Calculations on monoclinic Bi2PdBa4Sb2 in C2/m, no. 12 with r2SCAN+rVV10 yield a distance to the convex hull of 100 meV per atom, a cohesion energy of 3.68 eV atom⁻¹, a density of 6.51 g/cm3 and an energy of formation including the spin-orbit interaction of -1.012 eV atom⁻¹. Calculations on orthorhombic B4Al3Sb4As3 in Imm2, no. 44 with HSE06 yield a DOS near E_F (about ±0.4 eV) of 0.043 states/eV per atom. Calculations on holes in the valence band of monoclinic C6H4Ag2N4 in P21/c, no. 14 with HSE06 + SOC yield a Seebeck coefficient (1e+18 cm⁻³ doping, 300 K) of 634 μV K⁻¹, a Seebeck coefficient (1e+19 cm⁻³ doping, 300 K) of 436 μV K⁻¹, a Seebeck coefficient (1e+20 cm⁻³ doping, 300 K) of 241 μV K⁻¹ and a Seebeck coefficient (1e+21 cm⁻³ doping, 300 K) of 79 μV K⁻¹. With r²SCAN, we obtain for MgAg12Al6 in R-3 a 4d orbital population per Ag atom (occupied states) of 9.8, an occupied Ag 4d band center relative to the Fermi level of -5.62 eV, a 3p orbital population per Al atom (occupied states) of 2.6 and an occupied Al 3p band center relative to the Fermi level of -3.87 eV. With LDA, we obtain for orthorhombic Al2Mo3Ti3 in Pmm2, no. 25 (remark: doubtful: it includes the strain energy of another functional's geometry) an E_form of -0.23 eV atom⁻¹. Calculations on BaZnCm2S5 in I4/mcm with r2SCAN shifted to the HSE06 gap yield a calculated absorption edge offset above E_g of 0.40 eV, a direct optical absorption onset E_onset at 10 μm⁻¹ of 3.27 eV, a direct optical absorption coefficient α at λ = 589 nm of 0.00 per μm and a limiting efficiency of a 0.5-micrometre-thick solar cell based on the direct absorption spectrum of 8.5 %. Calculations on a N-on-S substitution (N(S)) in triclinic scandium sesquisulfide (Sc2S3) in P-1, no. 2 (site 2i at 0.34 0.62 0.12, in the growth that favours it most) with r2SCAN with HSE06 band edges yield a ΔE_f(q = +1) with the Fermi energy at the VBM of 2.01 eV and a ΔE_f(q = -1) with the Fermi energy at the VBM of 2.44 eV. Calculations on a film of rhombohedral GeTe(11-20) on Na3As(0001) with r2SCAN+rVV10 with HSE06 band edges yield a CBO (GeTe relative to Na3As) of 0.36 eV. With G0W0 from r2SCAN, we obtain for Ba(BrO3)2·H2O in C2/c a calculated QP gap at the G0W0 level of 7.58 eV. With r2SCAN + SOC, we obtain for tetragonal rutile stannic oxide a ratio of electrical conductivity to relaxation time at 900 K without doping of 9e-05 ×10¹⁸ per Ω m s. With r²SCAN, we obtain for double perovskite RuTmBa2O6 (at 300 K) a median mean free path of heat carriers of 20 nm, a v_median of heat-carrying phonons of 2.8 km s⁻¹ and a median relaxation time τ of the heat carriers of 11 ps. With r2SCAN+rVV10, we obtain for Amm2 BaTiO3(010) on F-43m AgI(110) a work of separation of 0.443 J/m^2, a shortest nearest-neighbor distance across the interface of 2.20 Å and an interfacial dipole energy of -1.24 eV. Calculations on trigonal MoInCaF6 in P-31c, no. 163 with HSE06 yield a calculated E_g (direct) of 4.10 eV. Calculations on Ge3SnO8 in Cmmm with r²SCAN yield a calculated band gap E_g of 2.08 eV. With r2SCAN+rVV10, we obtain for a-Hf23.6Si4.9Ba4.6Al2.1O64.8 (remark: a learned potential made the glass; this method failed its lab check; its conductivities tend to be low) an Allen–Feldman thermal conductivity κ_AF at T = 600 K of 0.774 W/m-K. Calculations on rhombohedral PtHf2Se6 in R-3, no. 148 with rVV10 yield a calculated smallest direct gap of 0.964 eV. Calculations on hexagonal Hg3AsS4Br in P63mc, no. 186 with r²SCAN yield an incompressibility of 26 GPa. Calculations on holes in the valence band of monoclinic V2HfSrO8 in C2/m, no. 12 with HSE06 + SOC yield a maximum power factor per unit relaxation time (PF/τ) for Seebeck magnitudes ≥ 100 μV/K at 300 K of 9.1 ×10¹⁰ W/(m K² s). With rev-vdW-DF2, we obtain for trigonal SnNaCs in P-3m1, no. 164 a volume of 50.7 Å³ per atom. With BEEF-vdW, we obtain for orthorhombic GaIn4AsSb4 in Imm2, no. 44 (at 6 GPa) a volume of 30.6 Å³ per atom. Calculations on monoclinic Sb2O2S in P21/m, no. 11 with MACE-MPA-0+D3(BJ) (machine-learned potential) yield a Hill shear modulus of 14.08 GPa, a VRH-averaged elastic modulus E of 36.98 GPa and a Poisson's ratio (Voigt–Reuss–Hill average) of 0.313. With r²SCAN, we obtain for V2Cr4Ge3C3 in C2/c a Cr–C nearest-neighbor distance of 2.01 Å, a V–C nearest-neighbor distance of 2.03 Å and a Cr–Ge nearest-neighbor distance of 2.57 Å. Calculations on rhombohedral Ga2Zn2Mg2La in R-3m, no. 166 with r²SCAN yield a reflectance (λ = 450 nm) of 58 %, a reflectance (λ = 550 nm) of 58 %, a reflectance (λ = 633 nm) of 53 % and a reflectance (λ = 650 nm) of 53 %. Calculations on triclinic NH4TlBr3 in P1, no. 1 with r2SCAN+rVV10 yield an average net Bader charge per Tl atom of 0.90 e, an average net Bader charge per N atom of -1.15 e, an average net Bader charge per H atom of 0.48 e and an average net Bader charge per Br atom of -0.56 e.